Calculated properties

- ScAgGa (space group P-6m2), -0.75% uniaxial strain along [1-100]: HISS frequency of the lowest Γ-point optical mode (negative values denote imaginary frequencies) 96.36 cm⁻¹